We ran r2SCAN+rVV10, calibrated on SnEu2F6 [P-3m1] and found that its tin-119 chemical isomer shift is 4.60 mm/s.